Compound & Space group & Theory & Remark & Result \\
\hline
B$_4$PBiSb$_2$ & R3m & PBEsol & - & volume of the unit cell (hexagonal axes) 403.0 Å³; number of formula units Z 3 \\
Heusler SnFe$_2$Ti & - & rSCAN & doubtful: the run may have ended in a false, metastable or unconverged electronic or spin state & volume of the unit cell 214.4 Å³; number of formula units Z 4 \\
B1 YS & - & rSCAN & - & volume of the unit cell 168.0 Å³; number of atoms in the cell 8 \\
Zn3SeTe2 & P3m1 & PBEsol & - & volume of the unit cell 156.2 Å³; number of formula units Z 1 \\
shandite In$_2$Co$_3$S$_2$ & - & PBE & - & volume of the unit cell (hexagonal axes) 335.6 Å³; number of formula units Z 3; volume per atom 15.98 Å³ \\
SnTiCa$_2$O$_6$ & P4/mmm & PBEsol & - & volume of the unit cell (Z = 1) 122.2 Å³; volume per atom 12.22 Å³ \\
CdPbSe$_2$ & Pmmn & LDA & - & volume of the unit cell 216.5 Å³; number of atoms in the cell 8 \\
Co$_2$NbTaB$_4$ & Pmc2$_1$ & r2SCAN & - & volume of the unit cell 151.0 Å³; number of atoms in the cell 16; volume per atom 9.440 Å³ \\
TaW3Mo2 & P4/mmm & MACE-MPA-0 (machine-learned potential) & - & volume of the unit cell 97.41 Å³; number of atoms in the cell 6 \\
ZrAsP & P4/nmm & LDA & - & volume of the unit cell 101.6 Å³; number of atoms in the cell 6; volume per atom 16.94 Å³ \\
Cs$_2$TeCl$_4$I$_2$ & I4/mmm & r2SCAN & - & volume of the unit cell (18 atoms) 680.4 Å³ \\
Zr$_2$YKTe$_6$ & P-31m & r2SCAN & - & volume of the unit cell 392.4 Å³; number of atoms in the cell 10 \\
Si$_3$P$_4$ & P2$_1$/m & r2SCAN & - & volume of the unit cell (Z = 4) 839.4 Å³ \\
Ge8H19AlCl2N2 & P21 & LDA & - & volume of the unit cell 881.0 Å³; number of formula units Z 2; volume per atom 13.77 Å³ \\
Be$_2$TeSe & Cmmm & r2SCAN & - & volume of the unit cell 332.4 Å³; number of formula units Z 4; volume per atom 20.77 Å³ \\
Mo$_2$Y$_5$C$_7$ & Cmmm & r2SCAN & - & volume of the unit cell (Z = 2) 409.1 Å³ \\
GeSi3O & P3 & r2SCAN & - & volume of the unit cell (45 atoms) 833.0 Å³ \\
AuNbSe$_2$ & P6$_3$/mmc & PBEsol & - & volume of the unit cell 164.2 Å³; number of formula units Z 2; volume per atom 20.52 Å³ \\
BaSr2BiF4 & P4mm & r2SCAN & - & volume of the unit cell 177.4 Å³; number of atoms in the cell 8; volume per atom 22.18 Å³ \\
CoCu$_2$O$_3$ & C2/m & r²SCAN+U & - & volume of the unit cell (12 atoms) 119.2 Å³; volume per atom 9.930 Å³ \\
NiCoFe & I4mm & mBEEF & - & volume of the unit cell 66.22 Å³; number of atoms in the cell 6; volume per atom 11.04 Å³ \\
CuC$_4$N$_3$ & C2/c & r²SCAN+rVV10 & - & volume of the unit cell (32 atoms) 431.4 Å³ \\
SrLa3MgNiO8 & Cm & r²SCAN+U & - & volume of the unit cell 371.0 Å³; number of formula units Z 2 \\
WSr$_2$O$_4$ & Fmmm & MACE-MPA-0 (machine-learned potential) & - & volume of the unit cell (Z = 4) 415.7 Å³ \\
Tl$_3$AsSeS$_2$ & Cm & LDA & - & volume of the unit cell 356.4 Å³; number of atoms in the cell 14 \\
Ga$_7$Rb & R-3m & r2SCAN & - & volume of the unit cell (hexagonal axes) 1079 Å³; number of atoms in the cell 48 \\
Al$_2$CuAgNi$_2$ & Amm2 & PBE & - & volume of the unit cell 187.7 Å³; number of formula units Z 2 \\
Ni$_6$Ti$_2$HfMg$_3$ & Cmmm & r2SCAN & - & volume of the unit cell 343.6 Å³; number of formula units Z 2 \\
Ti$_3$Mg$_2$O$_8$ & C2/m & r²SCANh & - & volume of the unit cell (26 atoms) 280.0 Å³; volume per atom 10.77 Å³ \\
Ta4Ru3 & P6/mmm & PBEsol & - & volume of the unit cell (Z = 1) 112.0 Å³ \\
V$_2$NiSe$_6$ & C2/m & r²SCAN+rVV10 & - & volume of the unit cell (18 atoms) 356.9 Å³ \\
TiGa$_2$O$_5$ & C2/c & PET-MAD-S 1.6 (machine-learned potential) & - & volume of the unit cell (Z = 4) 324.0 Å³ \\